formula & space group & theory & result \\
\hline
Li6Ac2As3P & Cm & r²SCAN+D3(BJ)-ATM & volume of the unit cell (24 atoms) 475.5 Å³; volume per atom 19.81 Å³ \\
YSc2AlO & P4/mmm & r2SCAN & volume of the unit cell (Z = 1) 91.05 Å³ \\
orthorhombic Y$_{2}$Si$_{2}$O$_{7}$ & #54 & PBEsol & volume of the unit cell 536.4 Å³; number of formula units Z 4 \\
AlB2As3 & P3m1 & LDA & volume of the unit cell (Z = 1) 96.58 Å³ \\
orthorhombic K$_{2}$Hg$_{3}$Ge$_{2}$Se$_{8}$ & #41 & r²SCAN+rVV10 & volume of the unit cell (Z = 4) 1719 Å³ \\
hexagonal Cs$_{2}$W$_{3}$O$_{9}$(TeO$_{3}$) & #173 & r²SCAN+rVV10 & volume of the unit cell (Z = 2) 570.2 Å³; volume per atom 15.84 Å³ \\
monoclinic InBS$_{3}$ & #8 & r²SCAN+rVV10 & volume of the unit cell (Z = 2) 224.3 Å³ \\
trigonal In$_{2}$GaAl$_{3}$As$_{6}$ & #157 & SevenNet-l3i5 (machine-learned potential) & volume of the unit cell (12 atoms) 306.7 Å³ \\
CaCdCu4 & F-43m & r2SCAN & volume of the unit cell 369.2 Å³; number of atoms in the cell 24 \\
BeP & C2/m & r2SCAN & volume of the unit cell (Z = 4) 119.2 Å³ \\
Sn3Ge3Se4Te2 & Cm & PET-OMat-S (machine-learned potential) & volume of the unit cell (24 atoms) 669.1 Å³ \\
monoclinic Y$_{3}$Mn$_{4}$ZnAl & #12 & r²SCAN+rVV10 & volume of the unit cell 708.1 Å³; number of atoms in the cell 36; volume per atom 19.67 Å³ \\
ScRhPd2 & P4/mmm & r²SCAN+rVV10 & volume of the unit cell 60.76 Å³; number of formula units Z 1; volume per atom 15.19 Å³ \\
monoclinic RhTeCl & #12 & r²SCAN+rVV10 & volume of the unit cell 286.4 Å³; number of atoms in the cell 12 \\
MnNiP & P4/nmm & r2SCAN & volume of the unit cell 74.89 Å³; number of atoms in the cell 6 \\
Bi6SbO12 & R-3 & r2SCAN & volume of the unit cell (hexagonal axes) 869.8 Å³; number of formula units Z 3; volume per atom 15.26 Å³ \\
hexagonal YMnZn & #189 & r2SCAN & volume of the unit cell (9 atoms) 185.5 Å³ \\
trigonal In$_{2}$Ga$_{2}$Sb$_{3}$As & #156 & optB86b-vdW & volume of the unit cell 246.9 Å³; number of formula units Z 1 \\
TaNbMo2C3 & R3m & r2SCAN & volume of the unit cell (hexagonal axes, Z = 3) 248.6 Å³ \\
monoclinic InAl$_{3}$N$_{2}$As$_{2}$ & #8 & LDA & volume of the unit cell 269.2 Å³; number of atoms in the cell 16 \\
C14 YOs$_{2}$ & #194 & rev-vdW-DF2 & volume of the unit cell 214.3 Å³; number of atoms in the cell 12; volume per atom 17.86 Å³ \\
cubic GeTiO$_{3}$ & - & PBE & volume of the unit cell (5 atoms) 58.52 Å³; volume per atom 11.70 Å³ \\
rhombohedral Ga$_{4}$BAs$_{2}$Sb$_{3}$ & #160 & PET-MAD-S 1.6 (machine-learned potential) & volume of the unit cell (hexagonal axes) 725.8 Å³; number of formula units Z 3 \\
trigonal NiZn$_{2}$ & #164 & PET-OMat-S (machine-learned potential) & volume of the unit cell (3 atoms) 39.34 Å³ \\